Simulation summary

crystal  symmetry  case  functional  remark  result  measured
Sc5N4  R-3m  -  SevenNet-l3i5 (machine-learned potential)  doubtful: it includes the strain energy of another functional's geometry  ΔHf -1.75 eV/atom  -
Bi2TeO6  P21/c  -  DFT-r2SCAN  -  cV(298 K) 0.271 J g⁻¹ K⁻¹  -
Fe  Cmcm  -  DFT-r2SCAN  -  ωp 7.18 eV; Fermi velocity vF (rms) 5.64 ×10⁵ m/s; bulk resistivity × electron mean free path 6.65 ×10⁻¹⁶ Ω m²; smallest intraband plasma frequency 7.02 eV; largest principal value of ωp 7.31 eV; product of bulk resistivity and mean free path (ρ0λ) along the optimal axis 6.52 ×10⁻¹⁶ Ω m²  Fe (Im-3m): plasma energy 4.1 eV
UAuCu4  F-43m  +2.4% uniaxial strain along [001]  MACE-MPA-0 (machine-learned potential)  not the ground state  atomic volume 15.4 Å³/atom  -
Ca2TaWO6  P21/c  at a temperature of 600 K  r²SCAN+U  -  lattice contribution to the thermal conductivity along a within one grain of size 100 nm 2.8 W/(m K); κL ∥ b (within one 100 nm grain) 2.7 W/(m K); intragranular κ_lat along the c axis (grain size 100 nm) 2.6 W/(m K)  -
CrCmO3  Pnma  -  r²SCAN+U  -  energy above the convex hull 0.0 meV per atom; calculated density 10.05 g cm⁻³; net magnetic moment 0.00 μB per formula unit; DFT+SOC formation energy -3.051 eV/atom  -
Ta3Sb(PO4)6  R3  -  DFT-r2SCAN  signs depend on the cell's orientation  SHG tensor component d33 1.75 pm/V; SHG tensor component d22 -1.64 pm/V; SHG tensor component d31 -0.94 pm/V; SHG tensor component d11 -0.48 pm/V  -
CaY2Pd  P4/mmm  neutral Ca-site vacancy, 32-atom simulation cell, with respect to the elemental phases  N12  doubtful: it includes the strain energy of another functional's geometry  formation enthalpy 1.45 eV  -
SrGeP2  I-42d  -  DFT-PBEsol  -  θD^el 232.7 K  -
Sr2Ag4Ga3Ge  P-4m2  -  DFT-r2SCAN  -  ΔHf -0.29 eV/atom  -
YbCrF6  R-3  -  r²SCAN+U  -  energy above the convex hull 26 meV per atom; calculated density 4.84 g cm⁻³  -
Cr7Al  I4/mmm  -  DFT-r2SCAN  doubtful: the cells may be in different spin or electronic states, so their differences needn't come from the stated change; without LO-TO splitting  highest Γ-point phonon frequency 412 cm^-1  -